Simulation summary

Compound	Space group	Functional	Remark	Result
CdSn2MgO4	P4mm	rev-vdW-DF2	-	unit-cell volume 136.9 Å³; number of formula units Z 1
monoclinic PdNiGeSi	P21/m	CHGNet 0.3.0 (machine-learned potential)	doubtful: it relaxed to a cell whose proportions differ from the given one's by over 8%	unit-cell volume (8 atoms) 117.2 Å³
monoclinic Si2GeO6	C2	rigid-ion Morse (force field)	-	unit-cell volume (18 atoms) 247.4 Å³
cubic RuPtAgAl	P-43m	PET-OMat-S (machine-learned potential)	-	unit-cell volume 242.7 Å³; number of atoms in the cell 16
rhombohedral CsIBr2	R-3m	PET-OMat-S (machine-learned potential)	-	unit-cell volume (hexagonal axes, 12 atoms) 530.4 Å³; volume per atom 44.20 Å³
hexagonal Mn5Si3	P63/mcm	PBEsol	-	unit-cell volume 174.0 Å³; number of atoms in the cell 16; volume per atom 10.88 Å³
cubic HfIr7	Fm-3m	r2SCAN	-	unit-cell volume 471.7 Å³; number of formula units Z 4
tetragonal PuNi2Si2	I4/mmm	r2SCAN	-	unit-cell volume 150.0 Å³; number of formula units Z 2
monoclinic Ba6RuPtPd8Au8	P2	PBEsol	-	unit-cell volume 496.3 Å³; number of atoms in the cell 24
trigonal Ni4Cu5In3	P3m1	HSE06	-	unit-cell volume 161.7 Å³; number of atoms in the cell 12
trigonal Pt2Mo2Se5Te3	P3m1	PBE+D3(BJ)	-	unit-cell volume 257.5 Å³; number of formula units Z 1
Pd2CuAl3	P-3m1	HSE06	-	unit-cell volume 83.40 Å³; number of atoms in the cell 6